DFT-r2SCAN run on La3IrPt2Zn3 (P-62m) finished: compression modulus = 90 GPa
DFT-r2SCAN run on V2Ru5As (Pbam) finished: compression modulus = 274 GPa